First-principles data

compound  space group  theory  result
Cr4Cu2MgS8  #166  r2SCAN + spin-orbit coupling  Cu orbital moment for magnetization along the c axis 0.004 μ_B; μ_orb of Cu (spins ∥ a) 0.006 μ_B
CoIr2  #63  r2SCAN + spin-orbit coupling  Co orbital moment for magnetization along the c axis 0.057 μ_B
Fe2ScTi  #123  r2SCAN + spin-orbit coupling  Sc orbital moment for magnetization along the c axis -0.002 μ_B; μ_orb of Sc (spins ∥ a) -0.002 μ_B
CoPtRh3  #63  r2SCAN + spin-orbit coupling  Co orbital magnetic moment (spin quantization axis along b) 0.078 μ_B; Co orbital moment for magnetization along the c axis 0.079 μ_B
As4Cr3Ni  #10  r2SCAN + spin-orbit coupling  Ni orbital magnetic moment (spin quantization axis along b) 0.048 μ_B
Mn2PdPt3  Pmc21  r2SCAN + spin-orbit coupling  μ_orb of Pd (spins ∥ a) 0.007 μ_B
CoIrV2  #123  r2SCAN + spin-orbit coupling  Co orbital moment for magnetization along the c axis 0.046 μ_B; μ_orb of Co (spins ∥ a) 0.048 μ_B
NbNiV  #74  r2SCAN + spin-orbit coupling  V orbital magnetic moment (spin quantization axis along b) -0.001 μ_B; Ni orbital magnetic moment (spin quantization axis along b) 0.019 μ_B; μ_orb of Nb (spins ∥ a) 0.000 μ_B; μ_orb of V (spins ∥ a) -0.007 μ_B; μ_orb of Ni (spins ∥ a) 0.023 μ_B
FeIrAs4  P2/m  r2SCAN + spin-orbit coupling  Ir orbital magnetic moment (spin quantization axis along b) 0.006 μ_B
Fe4HfW  #216  r2SCAN + spin-orbit coupling  μ_orb of Hf (spins ∥ a) -0.021 μ_B; μ_orb of W (spins ∥ a) -0.117 μ_B; μ_orb of Fe (spins ∥ a) 0.056 μ_B
Co4CrZr  #216  r2SCAN + spin-orbit coupling  μ_orb of Zr (spins ∥ a) -0.010 μ_B; μ_orb of Cr (spins ∥ a) -0.021 μ_B; μ_orb of Co (spins ∥ a) 0.085 μ_B
NiPt  #129  r2SCAN + spin-orbit coupling  Ni orbital moment for magnetization along the c axis 0.038 μ_B
MnRu  Pnma  r2SCAN + spin-orbit coupling  μ_orb of Ru (spins ∥ a) -0.001 μ_B
CoPd4Cu  P4/mmm  r2SCAN + spin-orbit coupling  Co orbital moment for magnetization along the c axis 0.103 μ_B; μ_orb of Co (spins ∥ a) 0.086 μ_B
Cl6CuKMn  #5  r2SCAN + spin-orbit coupling  orbital moment per Cu atom for M ∥ [1 0 −0.09] 0.063 μ_B; orbital moment per Mn atom for M ∥ [1 0 −0.09] -0.007 μ_B; Cu orbital magnetic moment (spin quantization axis along b) 0.025 μ_B; Mn orbital magnetic moment (spin quantization axis along b) 0.002 μ_B
InMnSc2  #123  r2SCAN + spin-orbit coupling  In orbital moment for magnetization along the c axis -0.001 μ_B
FeRhV2  #123  r2SCAN + spin-orbit coupling  V orbital moment for magnetization along the c axis -0.011 μ_B; Rh orbital moment for magnetization along the c axis -0.010 μ_B; μ_orb of V (spins ∥ a) -0.008 μ_B; μ_orb of Rh (spins ∥ a) -0.018 μ_B
L21 Co2CrGa  -  r2SCAN + spin-orbit coupling  μ_orb of Co (spins ∥ a) 0.014 μ_B
Zr4CoAl  P4/mcc  r2SCAN + spin-orbit coupling  μ_orb of Zr (spins ∥ a) -0.003 μ_B; μ_orb of Co (spins ∥ a) 0.025 μ_B
FePd2Te2  Ibam  r2SCAN + spin-orbit coupling  μ_orb of Fe (spins ∥ a) 0.079 μ_B; Fe orbital moment for magnetization along the c axis 0.057 μ_B
Ni5Pt  #189  r2SCAN + spin-orbit coupling  Pt orbital moment for magnetization along the c axis 0.122 μ_B; μ_orb of Pt (spins ∥ a) 0.119 μ_B
MnN2Ra  #64  r2SCAN + spin-orbit coupling  Mn orbital magnetic moment (spin quantization axis along b) -0.010 μ_B
Ag5PdF8  I-4  r2SCAN + spin-orbit coupling  Pd orbital moment for magnetization along the c axis 0.005 μ_B; μ_orb of Pd (spins ∥ a) 0.055 μ_B
Al2Co6Hf3  #229  r2SCAN + spin-orbit coupling  μ_orb of Hf (spins ∥ a) -0.024 μ_B; μ_orb of Co (spins ∥ a) 0.068 μ_B
InMgO4V  #91  r2SCAN + spin-orbit coupling  V orbital moment for magnetization along the c axis -0.013 μ_B; μ_orb of V (spins ∥ a) -0.037 μ_B
FePdSc2  #123  r2SCAN + spin-orbit coupling  Sc orbital moment for magnetization along the c axis -0.002 μ_B; Fe orbital moment for magnetization along the c axis 0.051 μ_B; Pd orbital moment for magnetization along the c axis 0.000 μ_B; μ_orb of Sc (spins ∥ a) -0.002 μ_B; μ_orb of Pd (spins ∥ a) 0.007 μ_B
Cr3Sn2V3  #155  r2SCAN + spin-orbit coupling  μ_orb of V (spins ∥ [110]) -0.023 μ_B
MoCrRuPt  Pmmm  r2SCAN + spin-orbit coupling  Mo orbital moment for magnetization along the c axis -0.019 μ_B; Ru orbital moment for magnetization along the c axis 0.001 μ_B
CrO8P2Y  #164  r2SCAN + spin-orbit coupling  μ_orb of Cr (spins ∥ a) -0.028 μ_B; orbital moment per Cr atom for M ∥ [0.50 1 −0.01] -0.028 μ_B
KSrVCl6  P-31c  r2SCAN + spin-orbit coupling  V orbital moment for magnetization along the c axis -0.021 μ_B; μ_orb of V (spins ∥ [1 −1 0]) -0.037 μ_B
CuGe2LaMn  #119  r2SCAN + spin-orbit coupling  Cu orbital moment for magnetization along the c axis 0.005 μ_B; μ_orb of Cu (spins ∥ a) 0.003 μ_B
AgPd6Rh  #12  r2SCAN + spin-orbit coupling  Ag orbital magnetic moment (spin quantization axis along b) 0.003 μ_B